Rb3CeF7 in Cm; r²SCAN; average volume per atom: 21.3 Å³ per atom
CdBeSe2 in I-42d; r²SCAN; average volume per atom: 22.2 Å³ per atom